monoclinic Na$_{2}$Mn(SO$_{4}$)$_{2}$·4H$_{2}$O [P2$_{1}$/c] by r²SCAN+U => Θ$_{CW}$ -0.21 K
delafossite copper indium oxide [R$\bar{3}$m], under uniaxial strain of +0.5% in the [0001] direction by r2SCAN => min. optical phonon freq. at Γ (imag. as negative) 122.4 cm^-1, direction-averaged lattice contribution to the thermal conductivity at room temperature 31.55 W/(m K), 300 K lattice thermal conductivity (LTC) transverse to the c axis 26.47 W/(m K), lattice thermal conductivity parallel to c (300 K) 41.70 W/(m K), orientation-averaged phonon thermal conductivity at room temperature for isotopically pure material 32.31 W/(m K)
MgZn4O5 [I-4m2] by PBE0-1/3+SOC (remark: without LO-TO splitting) => highest Γ-point phonon frequency 646 cm^-1
trigonal HfCu$_{2}$P$_{2}$ [P$\bar{3}$m1] by r2SCAN => real relative permittivity (n² − k²) at 633 nm 9.0, optical dielectric constant (imaginary part, 633 nm) 14
TcNi6Ga [P4/mmm] by r2SCAN => formation energy from the elements -0.10 eV/atom
Fm-3m NaH(100) on C2/c Y2GeO5(10-1) by r²SCAN+rVV10 with HSE06 band edges => VBO (film relative to the substrate) 1.96 eV, CBO (film relative to the substrate) 0.992 eV
monoclinic CaAu$_{8}$Ga$_{2}$ [C2/m] by r2SCAN => zz component of the Ca electric-field-gradient tensor in its principal axis system -2.72 ×10²¹ V/m², Ca-site field-gradient asymmetry parameter 0.98, abs(C$_{Q}$) for Ca 2.69 MHz, highest Ca NQR frequency 0.516 MHz, zz component of the Ga electric-field-gradient tensor in its principal axis system -4.95 ×10²¹ V/m², Ga-site field-gradient asymmetry parameter 0.48
EuMg(CO3)2 [R-3] by r2SCAN => Eu 5d PDOS per atom integrated over occupied states 0.7, DOS-weighted average of E − E$_{VBM}$ over occupied Eu 5d states -7.49 eV, Eu 4f PDOS per atom integrated over occupied states 7.0, DOS-weighted average of E − E$_{VBM}$ over occupied Eu 4f states -0.06 eV, C 2p PDOS per atom integrated over occupied states 1.4, DOS-weighted average of E − E$_{VBM}$ over occupied C 2p states -10.28 eV
tetragonal Li$_{2}$BaGeSe$_{4}$ [I$\bar{4}$2m], temperature: 300, bands: hse06, carriers: holes, doping: 19 by strained cells' levels (r²SCAN, without spin-orbit coupling) => hole deformation potential Ξ$_{h}$ 1.1 eV
monoclinic CuMg$_{2}$IrO$_{6}$ [P2$_{1}$/c] by r2SCAN => elastic tensor component C$_{44}$ 67.3 GPa, elastic tensor component C$_{55}$ 64.0 GPa, elastic tensor component C$_{66}$ 95.0 GPa, elastic tensor component C$_{15}$ -9.8 GPa, elastic tensor component C$_{25}$ 24.8 GPa, elastic tensor component C$_{35}$ 3.6 GPa
hexagonal tantalum mononitride [P$\bar{6}$2m] by r²SCAN, harmonic => ω$_{max}$ (r2SCAN) 712 cm^-1, softest cell-doubling zone-boundary phonon in r2SCAN (imaginary frequencies given as negative) 106 cm^-1, ratio of upper to lower edge energy of the lowest-energy phonon gap with the r2SCAN meta-GGA (taken as 1 if gapless) 2.18, harmonic ρc_v(298 K) from r2SCAN 2.614 MJ/(m³·K)
triclinic C$_{10}$H$_{4}$F$_{4}$O$_{2}$ [P$\bar{1}$] by r²SCAN+rVV10 => hole mass m$_{h}$ at 13 degrees from [101] 25 m0, hole mass m$_{h}$ at 16 degrees from [11$\bar{1}$] 33 m0, hole mass m$_{h}$ at 12 degrees from [011] 48 m0
K2In3GaI6 [C2/m] by r²SCAN+rVV10 => calculated VBM–CBM gap 2.18 eV
SnICl [Pnma] by r²SCAN+rVV10 => formation energy from the elements -0.89 eV/atom
monoclinic Tl$_{2}$TcF$_{7}$ [C2/c] by r2SCAN => Tc–F nearest-neighbor distance 1.92 angstrom, Tl–F nearest-neighbor distance 2.70 angstrom
monoclinic C$_{6}$H$_{2}$KN$_{3}$O$_{7}$ [P2$_{1}$/m], p-type conduction by r²SCAN + SOC => thermopower at room temperature for a doping level of 1e+18 cm⁻³ 666 μV/K, thermopower at room temperature for a doping level of 1e+19 cm⁻³ 468 μV/K, thermopower at room temperature for a doping level of 1e+20 cm⁻³ 272 μV/K, thermopower at room temperature for a doping level of 1e+21 cm⁻³ 86 μV/K
rhombohedral NaErS$_{2}$ [R$\bar{3}$m], p-type conduction by HSE06 => maximum PF/τ at room temperature with a Seebeck coefficient of at least 100 μV/K in magnitude 16 ×10¹⁰ W/(m K² s)
Sr4Sn5Si2 [P2/m] by r2SCAN => PDOS(E$_{F}$) of strontium 4d orbitals per eV per atom of Sr 0.42, PDOS(E$_{F}$) of tin 5s orbitals per eV per atom of Sn 0.060, PDOS(E$_{F}$) of tin 5p orbitals per eV per atom of Sn 0.37, PDOS(E$_{F}$) of silicon 3p orbitals per eV per atom of Si 0.30
rhombohedral ZnFeTi(PO$_{4}$)$_{3}$ [R3c] by r²SCAN+U => vibrational free energy at 50 K 91 meV per atom, vibrational free energy at 100 K 89 meV per atom, vibrational free energy at 200 K 82 meV per atom, vibrational free energy at 298 K 68 meV per atom, vibrational free energy at 600 K -6 meV per atom, vibrational free energy at 1000 K -155 meV per atom
orthorhombic Sr$_{4}$CaSi$_{2}$ [Pnma] by r2SCAN (remark: the magnetic order is undecided) => magnetization M 0.10 μB per atom
tetragonal Sc$_{5}$Mg$_{2}$Rh$_{2}$Cu [P4/mbm] by r2SCAN => reflectance at 450 nm 49 %, reflectance at 550 nm 51 %, reflectance at 633 nm 56 %, reflectance at 650 nm 57 %
tetragonal Si$_{3}$Ge(112) [diamond structure (110)]/cubic PbSe(110) stack by r²SCAN+rVV10 with HSE06 band edges => VBO (film relative to the substrate) 0.26 eV
orthorhombic Cr$_{2}$UVO$_{8}$ [Cmmm] by r²SCAN+U => DOS effective mass m$_{d}$* of the conduction band 1.1 m0, N$_{c}$ at room temperature 3e+19 per cm³, E(next same-spin CB) − E(lowest CB) 0.30 eV, absolute energy difference between the majority- and minority-spin conduction band edges 0.46 eV, effective hole mass 2.1 m0, hole DOS mass m$_{dh}$ 1.4 m0
Na5PaTe5 [C2/m] by r²SCAN+rVV10 => volume 34.3 Å³ per atom